DFT results

Q: What does r²SCAN+SOC give for K3LaO3 in Imma?
A: The spin splitting ΔEVB is 0.00 meV, the VB spin-splitting coefficient α is 0.00 eV Å, the spin-splitting energy ΔE (CB) is 0.00 meV and the spin-splitting coefficient αCB is 0.00 eV Å.

Q: What does r²SCAN+SOC give for AlF₅Tl₂ in Cmcm, #63?
A: The spin splitting ΔEVB is 0.00 meV, the VB spin-splitting coefficient α is 0.00 eV Å, the spin-splitting energy ΔE (CB) is 0.00 meV and the spin-splitting coefficient αCB is 0.00 eV Å.

Q: What does r²SCAN+SOC give for Al₂BaSe₄ in Cccm, #66?
A: The spin splitting ΔEVB is 0.00 meV, the VB spin-splitting coefficient α is 0.00 eV Å, the spin-splitting energy ΔE (CB) is 0.00 meV and the spin-splitting coefficient αCB is 0.00 eV Å.

Task: estimate the r²SCAN+SOC result for CaI₆Sn₂ in R3̄m, #166.
Answer: spin splitting ΔEVB 0.00 meV, VB spin-splitting coefficient α 0.00 eV Å, spin-splitting energy ΔE (CB) 0.00 meV and spin-splitting coefficient αCB 0.00 eV Å

Task: estimate the r²SCAN+SOC result for BrClHgO₂Pb₂ in Cm, #8.
Answer: spin splitting ΔEVB 0.00 meV, VB spin-splitting coefficient α 0.11 eV Å and spin-splitting energy ΔE (CB) 9 meV

Task: estimate the r²SCAN+SOC result for HfO₄Ti in P2/c, #13.
Answer: spin splitting ΔEVB 0.00 meV, VB spin-splitting coefficient α 0.00 eV Å, spin-splitting energy ΔE (CB) 0.00 meV and spin-splitting coefficient αCB 0.00 eV Å

Task: estimate the r²SCAN+SOC result for K₂O₄RbTc in I4̄2m, #121.
Answer: spin splitting ΔEVB 13 meV, VB spin-splitting coefficient α 0.06 eV Å and spin-splitting energy ΔE (CB) 0.00 meV

Q: What does r²SCAN+SOC give for Rb2Ag2ThSe4 in C2/m?
A: The spin splitting ΔEVB is 0.00 meV, the VB spin-splitting coefficient α is 0.00 eV Å, the spin-splitting energy ΔE (CB) is 0.00 meV and the spin-splitting coefficient αCB is 0.00 eV Å.

Task: estimate the r²SCAN+SOC result for KNa₇O₇Pb₂ in P2₁/c, #14.
Answer: spin splitting ΔEVB 0.00 meV, VB spin-splitting coefficient α 0.00 eV Å, spin-splitting energy ΔE (CB) 0.00 meV and spin-splitting coefficient αCB 0.00 eV Å

Q: What does r²SCAN+SOC give for Bi₂S₃Sn₂Te₂ in P3̄m1, #164?
A: The spin splitting ΔEVB is 0.00 meV, the VB spin-splitting coefficient α is 0.00 eV Å, the spin-splitting energy ΔE (CB) is 0.00 meV and the spin-splitting coefficient αCB is 0.00 eV Å.

Q: What does r²SCAN+SOC give for AsNaO₉W₂ in P2₁2₁2₁, #19?
A: The spin splitting ΔEVB is 0.00 meV, the spin-splitting energy ΔE (CB) is 0.00 meV and the spin-splitting coefficient αCB is 0.06 eV Å.

Task: estimate the r²SCAN+SOC result for AsO₄P in P2₁/m, #11.
Answer: spin splitting ΔEVB 0.00 meV, VB spin-splitting coefficient α 0.00 eV Å, spin-splitting energy ΔE (CB) 0.00 meV and spin-splitting coefficient αCB 0.00 eV Å

Task: estimate the r²SCAN+SOC result for C₄H₈GeO₈ in P2₁/c, #14.
Answer: spin splitting ΔEVB 0.00 meV, VB spin-splitting coefficient α 0.00 eV Å, spin-splitting energy ΔE (CB) 0.00 meV and spin-splitting coefficient αCB 0.00 eV Å

Task: estimate the r²SCAN+SOC result for Cl₃Cs₂O₂Rb₅ in I4/mmm, #139.
Answer: spin splitting ΔEVB 0.00 meV, VB spin-splitting coefficient α 0.00 eV Å, spin-splitting energy ΔE (CB) 0.00 meV and spin-splitting coefficient αCB 0.00 eV Å

Task: estimate the r²SCAN+SOC result for NaOH·H₂O in Pbca, #61.
Answer: spin splitting ΔEVB 0.00 meV, VB spin-splitting coefficient α 0.00 eV Å, spin-splitting energy ΔE (CB) 0.00 meV and spin-splitting coefficient αCB 0.00 eV Å

Task: estimate the r²SCAN+SOC result for AgInSe₄Si in I4̄, #82.
Answer: spin splitting ΔEVB 13 meV, VB spin-splitting coefficient α 0.29 eV Å, spin-splitting energy ΔE (CB) 0.00 meV and spin-splitting coefficient αCB 0.08 eV Å